Pb₇Hg₃S₁₀ (space group R3m) | r2SCAN+rVV10 | conventional cell volume (hexagonal axes): 1590 Å³ | number of formula units Z: 3
Hf₄AgGa (space group I422) | PET-MAD-S 1.6 (machine-learned potential) | volume of the conventional unit cell: 243.4 Å³ | number of atoms in the cell: 12